Simulation summary

PBEsol run on Mg₆Hg₄S₂TeSe₇ (space group Pm, monoclinic) finished: unit cell volume (20 atoms) = 541.6 Å³
LDA run on AuO₂ (space group Cmcm, orthorhombic) finished: cell volume = 147.2 Å³, number of atoms in the cell = 12